We ran r2SCAN on IrPdZn4 in C2/m and found that its interband ε2 (3 eV) is 11 and its interband ε2 (5 eV) is 8.5.
When Ag2Zn6Ga3 in P-1 is calculated with r2SCAN, the interband ε2 (0.5 eV) is 150, the interband ε2 (0.75 eV) is 104, the interband ε2 (1 eV) is 68, the interband ε2 (1.25 eV) is 46, the interband ε2 (1.5 eV) is 37 and the interband ε2 (2 eV) is 25.
When Mg3Cu8Ge in R3m is calculated with r2SCAN, the interband ε2 (0.5 eV) is 182, the interband ε2 (0.75 eV) is 78, the interband ε2 (1 eV) is 37, the interband ε2 (1.25 eV) is 27, the interband ε2 (1.5 eV) is 18 and the interband ε2 (2 eV) is 19.
When Y4AlSe3 in Cmmm is calculated with r2SCAN+rVV10, the interband ε2 (3 eV) is 5.9 and the interband ε2 (5 eV) is 5.8.
We ran r2SCAN on NbWB2 in Pmc21 and found that its interband ε2 (3 eV) is 15 and its interband ε2 (5 eV) is 13.
We ran r2SCAN on AgAu6Ge in P4/mmm and found that its interband ε2 (0.5 eV) is 136, its interband ε2 (0.75 eV) is 93, its interband ε2 (1 eV) is 42, its interband ε2 (1.25 eV) is 24, its interband ε2 (1.5 eV) is 19 and its interband ε2 (2 eV) is 13.
We ran r2SCAN on Cu5Sn in C2/m and found that its interband ε2 (3 eV) is 9.6 and its interband ε2 (5 eV) is 7.0.
We ran r2SCAN on Mg3AuZn2 in Cmmm and found that its interband ε2 (3 eV) is 6.6 and its interband ε2 (5 eV) is 2.1.